Computed values

## AgTi₂ (I4/mmm, tetragonal)
PBEsol+DMFT results
largest long-lived d-shell local moment in the paramagnetic state: 0.110 μB
maximum instantaneous local moment of a d shell: 1.679 μB
mass enhancement m*/m: 1.179

## Bi₃Mn₆SSe₂ (C2/m, monoclinic)
PBEsol+DMFT results
remark: not the ground state
largest long-lived d-shell local moment in the paramagnetic state: 4.065 μB
maximum instantaneous local moment of a d shell: 4.138 μB

## BCCo₂Pt₂Y₄ (I4/mmm, tetragonal)
PBEsol+DMFT results
largest long-lived d-shell local moment in the paramagnetic state: 0.351 μB
maximum instantaneous local moment of a d shell: 1.490 μB
mass enhancement m*/m: 1.341

## Mn₃Pt₅ (P2/m, monoclinic), (001) biaxial strain, ε = -1%
PBEsol+DMFT results
largest long-lived d-shell local moment in the paramagnetic state: 3.785 μB
maximum instantaneous local moment of a d shell: 3.914 μB

## Al₄LaTi₅ (P4/mmm, tetragonal)
PBEsol+DMFT results
largest long-lived d-shell local moment in the paramagnetic state: 0.289 μB
maximum instantaneous local moment of a d shell: 1.679 μB
mass enhancement m*/m: 1.236

## Br₅ClRb₂Ru (I4mm, tetragonal)
PBEsol+DMFT results
largest long-lived d-shell local moment in the paramagnetic state: 1.731 μB
maximum instantaneous local moment of a d shell: 2.127 μB

## CoNi2Zn (P4mm)
PBEsol+DMFT results
largest long-lived d-shell local moment in the paramagnetic state: 0.897 μB
maximum instantaneous local moment of a d shell: 1.580 μB
mass enhancement m*/m: 2.312

## titanium mononitride
PBEsol+DMFT results
largest long-lived d-shell local moment in the paramagnetic state: 0.090 μB
maximum instantaneous local moment of a d shell: 1.426 μB
mass enhancement m*/m: 1.186

## CrZn₁₂ (Im3̄, cubic)
PBEsol+DMFT results
remark: not the ground state
largest long-lived d-shell local moment in the paramagnetic state: 2.694 μB
maximum instantaneous local moment of a d shell: 3.118 μB

## Ba2MnS4 (Fmmm)
PBEsol+DMFT results
remark: not the ground state
largest long-lived d-shell local moment in the paramagnetic state: 3.501 μB
maximum instantaneous local moment of a d shell: 3.699 μB

## Ru2HfVN4 (R3m), on the lattice of Al2HfVN4
PBEsol+DMFT results
largest long-lived d-shell local moment in the paramagnetic state: 0.332 μB
maximum instantaneous local moment of a d shell: 1.659 μB
mass enhancement m*/m: 1.276

## TiFeIrGa (F-43m)
PBEsol+DMFT results
largest long-lived d-shell local moment in the paramagnetic state: 0.116 μB
maximum instantaneous local moment of a d shell: 1.685 μB